First-principles data

Q: What does r²SCAN+rVV10 give for C2HO2Cl3 (space group P21/c, monoclinic)?
A: The convex hull distance ΔE_hull is 101 meV per atom, the cohesive energy is 4.10 eV per atom and the mass density is 1.98 g/cm^3.

Task: estimate the r2SCAN result for Zr3YN4 (space group Pm-3m, cubic).
Answer: cell volume per atom 12.6 Å³/atom